Simulation summary

When VLi₂Te₂O₉ [P1̄] is calculated with r2SCAN+U, the unit cell volume (Z = 2) is 335.7 Å³. When Cu(SCN)2 [P-1] is calculated with r2SCAN+rVV10, the unit cell volume (Z = 1) is 116.9 Å³. When NaSbSe₃ [C2/m] is calculated with HSE06, the volume of the conventional unit cell (Z = 4) is 617.3 Å³. We ran PET-OMAD-S (machine-learned potential) on Cs2Ca2AsP [P4mm] and found that its cell volume is 207.7 Å³, its number of atoms in the cell is 6 and its volume per atom is 34.61 Å³. When VCuF₈ [P1̄] is calculated with r2SCAN+U, the cell volume is 126.0 Å³, the number of atoms in the cell is 10 and the volume per atom is 12.60 Å³. When BiTa₇P [C2/m] is calculated with r2SCAN+rVV10, the unit cell volume is 689.8 Å³ and the number of atoms in the cell is 36. When Nb4Sn2C3 [P-3m1] is calculated with r2SCAN, the unit-cell volume (Z = 1) is 142.6 Å³. When VMo₂WS₈ [Pmm2] is calculated with PBE+D3(BJ), the volume of the unit cell (12 atoms) is 204.1 Å³ and the volume per atom is 17.01 Å³.